## MgO$_{6}$PoSr$_{2}$ in No. 148
DFT-r2SCAN results
optical dielectric constant calculated with r2SCAN: 4.00

## ZnSO4 in Pnma
DFT-r2SCAN results
optical dielectric constant calculated with r2SCAN: 2.86

## Ca$_{2}$Ga$_{2}$O$_{5}$ in No. 46
DFT-r2SCAN results
optical dielectric constant calculated with r2SCAN: 3.62

## Ir$_{3}$Sb$_{2}$Ta$_{3}$Zn in No. 44
DFT-r2SCAN results
optical dielectric constant calculated with r2SCAN: 17.32

## O$_{8}$TiZr$_{3}$ in No. 42
DFT-r2SCAN results
optical dielectric constant calculated with r2SCAN: 5.26

## NaNb$_{2}$O$_{6}$Rb in No. 160
DFT-r2SCAN results
optical dielectric constant calculated with r2SCAN: 4.86

## chalcopyrite copper aluminium disulphide
DFT-r2SCAN results
optical dielectric constant calculated with r2SCAN: 5.92

## NaIrPbH6 in F-43m
DFT-r2SCAN results
optical dielectric constant calculated with r2SCAN: 5.10

## Ruddlesden-Popper barium orthoplumbate
DFT-r2SCAN results
optical dielectric constant calculated with r2SCAN: 4.63

## Ga$_{2}$I$_{4}$Sr in No. 139
DFT-r2SCAN results
optical dielectric constant calculated with r2SCAN: 5.88

## BKO$_{4}$Si in No. 8
DFT-r2SCAN results
optical dielectric constant calculated with r2SCAN: 2.54

## MoO$_{6}$Sr$_{3}$ in No. 148
DFT-r2SCAN results
optical dielectric constant calculated with r2SCAN: 4.20

## Be$_{2}$F$_{7}$LiNa$_{2}$ in No. 113
DFT-r2SCAN results
optical dielectric constant calculated with r2SCAN: 1.78

## indium oxide iodide in No. 59
DFT-r2SCAN results
optical dielectric constant calculated with r2SCAN: 4.82

## BrI$_{2}$La in No. 63
DFT-r2SCAN results
optical dielectric constant calculated with r2SCAN: 4.60

## BaCuBr3 in Cc
DFT-r2SCAN results
optical dielectric constant calculated with r2SCAN: 3.78